Computed values

r2SCAN+rVV10 run on laitakarite (Bi4Se2S) finished: plasma frequency for light polarized along a = 1.26 eV, ħω_p,b = 1.26 eV, plasma frequency along the c axis = 0.76 eV, largest principal value of the plasma frequency tensor = 1.26 eV